{"formula": "Zr3P2Te", "sg": "P63/mmc", "case": "wavelength: 633, thickness: 10", "xc": "PBEsol, from the optical spectrum", "plasma energy of the free electrons [eV]": 3.28}
{"formula": "LuPd2Zn", "sg": "Fm-3m", "xc": "PBE", "volume [Å³ per atom]": 17.5}